1. WRuB (space group Cmcm): DFT-r2SCAN unit-cell volume 140.0 Å³, number of atoms in the cell 12
2. Fe3Si (space group Pm-3n): DFT-PBE unit-cell volume 91.59 Å³, number of atoms in the cell 8, volume per atom 11.45 Å³
3. Na3Ni3SnO8 (space group C2/m): r2SCAN+U unit-cell volume 332.1 Å³, number of atoms in the cell 30
4. huntite-type YbAl3(BO3)4: DFT-r2SCAN unit-cell volume (hexagonal axes) 535.2 Å³, number of atoms in the cell 60, volume per atom 8.920 Å³
5. LiCa7La16Sn8O48 (space group P-1): DFT-HSE06 unit-cell volume (80 atoms) 1140 Å³
6. Sc6As3Te2Se (space group C2/m): PET-MAD-S 1.6 (machine-learned potential) unit-cell volume (24 atoms) 531.3 Å³
7. BiAg2GaS4 (space group I-4): r2SCAN+D3(BJ)-ATM unit-cell volume (Z = 2) 390.6 Å³
8. TiWMoCo (space group Imm2): PET-OMat-S (machine-learned potential) unit-cell volume (8 atoms) 118.2 Å³
9. In4GaAsBi4 (space group Imm2): DFT-PBEsol unit-cell volume (20 atoms) 691.9 Å³, volume per atom 34.59 Å³
10. Sr3NiSb2O9 (space group P-3m1): DFT-PBEsol unit-cell volume 189.7 Å³, number of atoms in the cell 15
11. InAlO3 (space group Cc): MACE-MPA-0 (machine-learned potential) unit-cell volume (20 atoms) 310.6 Å³, volume per atom 15.53 Å³
12. MgCdZnO3 (space group P6_3mc): DFT-r2SCAN unit-cell volume 158.5 Å³, number of atoms in the cell 12
13. beta-quartz GeO2: MACE-MPA-0 (machine-learned potential) unit-cell volume (Z = 3) 150.9 Å³
14. W2Ti (space group Fmmm): DFT-PBE unit-cell volume (12 atoms) 194.1 Å³
15. ZrTa2SnS8 (space group P2): rev-vdW-DF2 unit-cell volume (Z = 1) 261.8 Å³, volume per atom 21.82 Å³
16. YPd4Au (space group F-43m): DFT-r2SCAN unit-cell volume 416.4 Å³, number of formula units Z 4
17. In5P2AsSb2 (space group I-4m2): DFT-PBEsol unit-cell volume (20 atoms) 589.2 Å³
18. GeSi3 (space group P2_1/m): optB88-vdW unit-cell volume 173.1 Å³, number of formula units Z 2, volume per atom 21.64 Å³
19. W5Nb (space group Cmmm): PET-OMat-S (machine-learned potential) unit-cell volume 197.6 Å³, number of atoms in the cell 12, volume per atom 16.47 Å³
20. MgPb4S3Se2 (space group I4/mmm): DFT-PBEsol unit-cell volume (20 atoms) 512.2 Å³
21. Co2B (space group I4/mcm): DFT-HSE06 unit-cell volume (Z = 4) 109.3 Å³
22. Sn3Te (space group P4/mmm): DFT-r2SCAN unit-cell volume 120.2 Å³, number of atoms in the cell 4
23. CaAl2Se2Te2 (space group Cccm): DFT (LDA) unit-cell volume (Z = 4) 748.8 Å³
24. TiTa6Re5 (space group P4/mmm): r2SCAN+rVV10 unit-cell volume (12 atoms) 193.7 Å³, volume per atom 16.14 Å³
25. α-cristobalite SiO2 (space group P4_12_12): SevenNet-0 (machine-learned potential) unit-cell volume 184.4 Å³, number of formula units Z 4, volume per atom 15.36 Å³
26. ZrNiSi2 (space group Pmc2_1): DFT-r2SCAN unit-cell volume (8 atoms) 119.9 Å³, volume per atom 14.99 Å³
27. Y6FeAs2 (space group P-62m): DFT (LDA) unit-cell volume 203.9 Å³, number of formula units Z 1, volume per atom 22.66 Å³
28. Hf2CuSn (space group P4/mmm): SevenNet-l3i5 (machine-learned potential) unit-cell volume 77.49 Å³, number of atoms in the cell 4
29. SiGe (space group P-6m2): DFT-PBEsol unit-cell volume 84.95 Å³, number of formula units Z 2
30. MoSeTe (space group Pmn21): DFT-PBE unit-cell volume 130.6 Å³, number of atoms in the cell 6, volume per atom 21.76 Å³
31. A15 Mo3Ge: DFT-r2SCAN unit-cell volume (Z = 2) 120.8 Å³
32. C7H10O5 (space group P1): r2SCAN+rVV10 (remark: doubtful) unit-cell volume (22 atoms) 181.8 Å³